AgCuGa (No. 187) was studied in GGA-PBEsol, where its volume equals 14.5 Å³ per atom.
BaPbCdO2Br2 (Cm) was studied in r2SCAN+rVV10, where its volume equals 24.1 Å³ per atom.
Within HSE03, NbV3O10 (P1) is found to have a volume of 19.0 Å³ per atom.
Within SevenNet-l3i5 (machine-learned potential), RhNiSi2 (No. 99) (remark: doubtful: it relaxed to a cell whose proportions differ from the given one's by over 8%) is found to have a volume of 12.6 Å³ per atom.
Sr5Cu2O8 (No. 139) was studied in r2SCAN+U, where its volume equals 14.2 Å³ per atom.
Within r²SCAN, In7GeO12 (No. 148) is found to have a volume of 12.8 Å³ per atom.
Within r²SCAN, RuS3O9 (No. 9) is found to have a volume of 13.6 Å³ per atom.
La2Cu2Sn3 (No. 63) was studied in r²SCAN, where its volume equals 24.3 Å³ per atom.